Simulation summary

| Formula | Space group | Theory | Second-order elastic constant C11 [GPa] | Second-order elastic constant C12 [GPa] | Second-order elastic constant C13 [GPa] | Second-order elastic constant C22 [GPa] | Second-order elastic constant C23 [GPa] | Second-order elastic constant C33 [GPa] |
|---|---|---|---|---|---|---|---|---|
| orthorhombic Y3GeN | No. 63 | r²SCAN | 141 | 65.0 | 71.6 | 145 | 56.2 | 180 |